{"formula": "HfZr2Ru3Fe3Si3", "sg": "Imm2", "xc": "HSE06", "calculated band gap [eV]": 1.62}
{"formula": "MoVSr₂O₆", "sg": "No. 123", "xc": "HSE06", "calculated band gap [eV]": 0.00}
{"formula": "Bi₂Sr₄O", "sg": "No. 107", "xc": "vdW-DF3-opt2", "calculated band gap [eV]": 0.93}
{"formula": "BiMgRbCl₆", "sg": "No. 149", "xc": "HSE06", "calculated band gap [eV]": 4.97}
{"formula": "PdAuF6", "sg": "P21/c", "xc": "HSE06", "calculated band gap [eV]": 1.72}
{"formula": "zinc-blende GaAs", "sg": "F-43m", "observed": "band gap = 1.4 eV (cubic, 298 K)", "xc": "r2SCANh", "calculated band gap [eV]": 1.49}
{"formula": "Rb2HoTmSe4", "sg": "P2/m", "xc": "HSE06", "remark": "4f levels left out", "calculated band gap [eV]": 2.73}
{"formula": "Ga₅Ir₃Ca₂", "sg": "No. 72", "xc": "r2SCAN", "calculated band gap [eV]": 0.00}
{"formula": "Al₄GeO₈", "sg": "No. 35", "xc": "HSE06", "calculated band gap [eV]": 5.95}
{"formula": "Ga₃InFe₂Se₈", "sg": "No. 5", "xc": "PBEsol", "calculated band gap [eV]": 0.00}
{"formula": "Mn₂Te₃", "sg": "No. 12", "xc": "HSE06", "calculated band gap [eV]": 0.00}
{"formula": "Ti3ReNi2", "sg": "P4/mmm", "xc": "PBEsol+SOC", "calculated band gap [eV]": 0.00}
{"formula": "GaIn₃MgBa", "sg": "No. 156", "xc": "optB86b-vdW", "calculated band gap [eV]": 0.00}
{"formula": "C3H5NO2", "sg": "P-1", "xc": "HSE06+D3(BJ)", "calculated band gap [eV]": 7.01}
{"formula": "TlNa₂Cl₅", "sg": "No. 107", "xc": "B3PW91", "calculated band gap [eV]": 3.98}
{"formula": "TlCaCl3", "sg": "Cmcm", "xc": "r2SCAN+rVV10", "calculated band gap [eV]": 4.45}
{"formula": "CO₂", "sg": "No. 136", "xc": "r2SCAN+rVV10", "calculated band gap [eV]": 7.11}
{"formula": "AlRb₂HF₄", "sg": "No. 123", "xc": "HSE06", "calculated band gap [eV]": 6.57}
{"formula": "AgYP₂Se₆", "sg": "No. 163", "xc": "r2SCAN+rVV10", "calculated band gap [eV]": 1.83}
{"formula": "TiCrO₂N", "sg": "No. 9", "xc": "HSE06", "calculated band gap [eV]": 3.24}
{"formula": "AlHg₃La", "sg": "No. 107", "case": "same cell size and shape as LaZn₃Al", "xc": "HSE06", "calculated band gap [eV]": 0.00}
{"formula": "GaAlRb₂Se₃S", "sg": "No. 1", "xc": "PBEsol", "calculated band gap [eV]": 2.49}
{"formula": "BaPtO3", "sg": "P63cm", "xc": "HSE06", "calculated band gap [eV]": 3.80}
{"formula": "HfSiGe2O8", "sg": "Cmm2", "xc": "HSE06", "calculated band gap [eV]": 4.30}